Calculated properties

At the DFT-r2SCAN level, Ni6ZnAl (P-6m2) shows an unscreened Drude ħω_p of 4.22 eV, a lowest bare plasma energy over all polarisations of 3.60 eV, an energy of the lowest plasmon mode of 12.93 eV, a localized surface plasmon resonance quality factor −ε_1/ε_2 at 633 nm of 0.58, a total solar absorptance of an opaque surface of 31 % and a luminous transmittance of a 10 nm thick film of 23 %. At the r2SCAN+rVV10 level, Nb2NiSe6 (C2/m) shows an unscreened Drude ħω_p of 1.97 eV, a lowest bare plasma energy over all polarisations of 0.40 eV, an energy of the lowest plasmon mode of 8.84 eV, a total solar absorptance of an opaque surface of 62 %, a luminous transmittance of a 10 nm thick film of 37 % and a width of the hyperbolic region of 0.00 eV. At the DFT-r2SCAN level, AuCdSb (F-43m) shows an unscreened Drude ħω_p of 4.72 eV, an energy of the lowest plasmon mode of 10.88 eV, a total solar absorptance of an opaque surface of 44 %, a luminous transmittance of a 10 nm thick film of 17 % and an average interband contribution to Im(ε) in the 800–2500 nm range of 20. According to DFT-r2SCAN, Mg3Ir4Ga4 (Immm) has an unscreened Drude ħω_p of 4.12 eV, a lowest bare plasma energy over all polarisations of 3.71 eV, an energy of the lowest plasmon mode of 18.01 eV, a total solar absorptance of an opaque surface of 41 %, a luminous transmittance of a 10 nm thick film of 23 % and a width of the hyperbolic region of 0.00 eV. At the DFT-r2SCAN level, Sc3P (Pnma) shows an unscreened Drude ħω_p of 1.19 eV, a lowest bare plasma energy over all polarisations of 1.03 eV, an energy of the lowest plasmon mode of 15.88 eV, a localized surface plasmon resonance quality factor −ε_1/ε_2 at 633 nm of 0.08, a total solar absorptance of an opaque surface of 50 % and a luminous transmittance of a 10 nm thick film of 38 %. At the DFT-r2SCAN level, BaPdPt2Si2 (P-3m1) shows an unscreened Drude ħω_p of 5.53 eV, a lowest bare plasma energy over all polarisations of 1.57 eV, an energy of the lowest plasmon mode of 12.19 eV, a localized surface plasmon resonance quality factor −ε_1/ε_2 at 633 nm of 0.01, a total solar absorptance of an opaque surface of 39 % and a luminous transmittance of a 10 nm thick film of 39 %. At the DFT-r2SCAN level, VCuZn2 (P4/mmm) shows an unscreened Drude ħω_p of 5.24 eV, a lowest bare plasma energy over all polarisations of 4.12 eV, an energy of the lowest plasmon mode of 15.17 eV, a total solar absorptance of an opaque surface of 41 %, a luminous transmittance of a 10 nm thick film of 17 % and a width of the hyperbolic region of 0.00 eV. According to DFT-r2SCAN, La2Cu2Ge3 (Cmcm) has an unscreened Drude ħω_p of 2.37 eV, a lowest bare plasma energy over all polarisations of 1.45 eV, an energy of the lowest plasmon mode of 14.37 eV, a total solar absorptance of an opaque surface of 49 %, a luminous transmittance of a 10 nm thick film of 21 % and a width of the hyperbolic region of 0.00 eV.